Simulation summary

## AuInLi₄Sn₂ [#166]
PET-MAD-S 1.6 (machine-learned potential) results
unit cell volume (hexagonal axes): 430.9 Å³
number of atoms in the cell: 24
volume per atom: 17.96 Å³

## LuRbSe₂ [#166]
r2SCAN+rVV10 results
unit cell volume (hexagonal axes): 346.6 Å³
number of formula units Z: 3

## Ge₃Si₅ [#42]
PET-MAD-S 1.6 (machine-learned potential) results
unit cell volume: 674.2 Å³
number of formula units Z: 4

## cerium monosilicide [#62]
DFT (PBEsol) results
unit cell volume (8 atoms): 178.1 Å³
volume per atom: 22.27 Å³

## ZrTi3Co2Ge2 [Pm]
DFT (r2SCAN) results
unit cell volume: 124.0 Å³
number of atoms in the cell: 8

## CuNaO₆V₂ [#15]
DFT (r2SCAN) results
unit cell volume: 497.2 Å³
number of formula units Z: 4

## STa₈Zr [#129]
DFT (PBE) results
unit cell volume (20 atoms): 370.2 Å³
volume per atom: 18.51 Å³

## Ca₂Gd₃Pt₂Sb [#121]
DFT (r2SCAN) results
unit cell volume (Z = 4): 857.0 Å³

## Fe2P-type GePt₂ [#189]
PET-MAD (a learned potential that was trained on r2SCAN), at its own relaxed structure and not DFT's results
unit cell volume (Z = 3): 140.0 Å³

## RbDy2CuSe4 [Cmcm]
DFT (r2SCAN) results
unit cell volume (32 atoms): 839.0 Å³
volume per atom: 26.22 Å³

## AuIrPtTi [#47]
DFT (r2SCAN) results
unit cell volume: 61.13 Å³
number of atoms in the cell: 4
volume per atom: 15.28 Å³

## Na₆Sn₂Zn [#12]
PET-MAD-S 1.6 (machine-learned potential) results
unit cell volume: 496.9 Å³
number of atoms in the cell: 18
volume per atom: 27.61 Å³

## TlAlF4 [P4/mmm]
DFT-LDA results
unit cell volume: 79.82 Å³
number of atoms in the cell: 6

## PbPt [#194]
revPBE results
unit cell volume: 94.40 Å³
number of formula units Z: 2
volume per atom: 23.60 Å³

## ordered Ga₀.₅Al₀.₅BN₂ [#8]
SevenNet-l3i5 (machine-learned potential) results
unit cell volume: 134.8 Å³
number of atoms in the cell: 16
volume per atom: 8.428 Å³

## CoCs₂FS₂ [#164]
PET-OMat-S (machine-learned potential) results
unit cell volume (Z = 1): 136.0 Å³
volume per atom: 22.66 Å³

## Al₃Ca₂Pt₂ [#12]
DFT (r2SCAN) results
unit cell volume (Z = 2): 282.7 Å³

## GeSi9C10 [Pmm2]
DFT (r2SCAN) results
unit cell volume: 209.6 Å³
number of formula units Z: 1
volume per atom: 10.48 Å³

## Hg₂O₃Sr [#71]
DFT (r2SCAN) results
unit cell volume: 190.5 Å³
number of formula units Z: 2
volume per atom: 15.88 Å³

## molybdenum trioxide [#60]
hybrid DFT (HSE06) results
unit cell volume: 450.9 Å³
number of formula units Z: 8

## ordered K₀.₅Na₀.₅NbO₃ [#123]
PET-OMAD-S (machine-learned potential) results
unit cell volume: 124.9 Å³
number of atoms in the cell: 10
volume per atom: 12.49 Å³

## Ga₂In₄P₅Sb [#12]
DFT (PBEsol) results
unit cell volume (24 atoms): 483.1 Å³

## La₂MgMnO₆ [#14]
DFT (r2SCAN) results
unit cell volume (Z = 2): 233.4 Å³
volume per atom: 11.67 Å³

## Al₂CLaMn₂ [#123]
MACE-MPA-0 (machine-learned potential) results
unit cell volume: 91.45 Å³
number of atoms in the cell: 6